Calculated properties

## BiSb₃S₆ in Cm
MACE-MPA-0+D3(BJ) (machine-learned potential) results
unit cell volume: 484.9 Å³
number of formula units Z: 2
volume per atom: 24.24 Å³